Computed values

With DFT-r2SCAN, we obtain for orthorhombic IrY5Ge2 (space group Pnma) a nearest neighbours (Y–Ir) of 2.72 Å and a nearest neighbours (Y–Ge) of 3.02 Å. With DFT-r2SCAN, we obtain for TiCr5 (space group Cmmm) a nearest neighbours (Cr–Cr) of 2.56 Å and a nearest neighbours (Ti–Cr) of 2.61 Å. Calculations on orthorhombic In2LiGeBr5 (space group Cmc21) with r2SCAN+rVV10 yield a nearest neighbours (Li–Br) of 2.48 Å, a nearest neighbours (Ge–Br) of 2.60 Å and a nearest neighbours (In–Br) of 3.14 Å. Calculations on monoclinic Al9KO14 (space group P21/c) with DFT-r2SCAN yield a nearest neighbours (Al–O) of 1.73 Å and a nearest neighbours (K–O) of 2.85 Å.